Simulation summary

Crystal, Symmetry, Functional, Volume of the conventional unit cell (Z = 4) [Å³]
rock-salt LaAs, No. 225, r2SCAN, 238.0